Crystal & Symmetry & System & Functional & Remark & Result & expt. \\
\hline
Ga2Y6CN & P4/mmm, No. 123 & - & LAK & doubtful: it includes the strain energy of another functional's geometry & E_f -0.8 eV/atom & - \\
Co3C & Pnma & at 300 K & DFT (r2SCAN) & - & median mean free path of heat carriers 10 nm; v_median of heat-carrying phonons 3.1 km s⁻¹; median relaxation time of heat-carrying phonons 3.0 ps & - \\
SnMnF6(01-12) surface & R-3, No. 148 & F termination above 2 F, from the bulk band edges & r²SCAN+U & - & surface electron affinity (EA) 5.1 eV & - \\
Au9Ag2Pt & P4/mmm, No. 123 & - & DFT (r2SCAN) & - & avg. Bader vol. (Pt) 17.4 Å^3; avg. Bader vol. (Ag) 15.1 Å^3; avg. Bader vol. (Au) 17.7 Å^3 & - \\
Zn2RhSc3 & P-3m1, No. 164 & - & DFT (r2SCAN) & - & crystal density 5.74 g/cm^3; energy relative to the most stable decomposition products 7 meV/atom; DOS(E_F) 0.44 per eV per atom & - \\
ScZrCo2 & Fm-3m & - & DFT (r2SCAN) & - & density of electronic states at ε_F 0.41 per eV per atom & - \\
MgCd2HgTe4 & P-42m & at 2 GPa & hybrid DFT (HSE06) & - & softest optical mode frequency at q = 0 (negative if unstable) 23.26 1/cm & - \\
monoclinic Y2O3 & C2/m, No. 12 & Au atom occupying an Y lattice site (Au_Y) (site 1 of 3), doped with 16.7% gold & hybrid DFT (HSE06) & doubtful: the cells may differ in a second way, such as a distortion that only some of them made, so their differences needn't come from the stated change & theoretical widest gap in the density of states around E_F 3.732 eV; theoretical energy gap between occupied and unoccupied states 3.732 eV & undoped Y2O3 (Ia-3): band gap 5.6 eV (approximate) \\
YRh3C & Pm-3m & holes & r²SCAN+SOC & The undoped crystal's own electrons and holes change the coefficient by 10 μV/K or more up to 10²⁰ per cm³ at 300 K, up to 10²¹ at 600 K and up to 10²¹ at 900 K, and the second set's often at heavier doping and lower temperature too. Those values, of which some even have their sign reversed, hang on the overlap, and on giving electrons and holes the same relaxation time. r2SCAN can close a real gap. HSE06 gives these bands no gap & maximum power factor per unit relaxation time (PF/τ) at 300 K 4.1 ×10¹⁰ W/(m K² s); maximum power factor per unit relaxation time (PF/τ) at 600 K 7.8 ×10¹⁰ W/(m K² s); maximum power factor per unit relaxation time (PF/τ) at 900 K 10 ×10¹⁰ W/(m K² s) & - \\
Sn2Cs2Te5(110) surface & C2/c, No. 15 & - & r²SCAN+rVV10 & - & surface energy 0.2 J m-2 & - \\
diamond cubic Si & - & - & hybrid DFT (HSE06) & - & static ε_r 11 & static permittivity 11.8 (DC) \\
U2H2Br3Cl & P3m1, No. 156 & - & r²SCAN+rVV10 & - & electron effective mass m_n* (density of states) 3.1 m₀; effective density of states in the conduction band at 300 K 1.4e+20 cm⁻³; energy offset of the next same-spin conduction band 0.00 eV; energy separation to the opposite-spin conduction band minimum 0.04 eV; hole effective mass 12 m₀; hole density-of-states effective mass 12 m₀ & - \\